Simulation summary

SrCaSiO4 (strontium calcium orthosilicate) (P21/c, no. 14) was studied in r2SCAN meta-GGA, where its unit-cell volume equals 363.2 Å³ and its number of atoms in the cell equals 28. Within GFN1-xTB (tight binding), Al3Ga4NAs6 (R3m, no. 160) is found to have a volume of the unit cell (hexagonal axes) of 899.9 Å³ and a number of atoms in the cell of 42.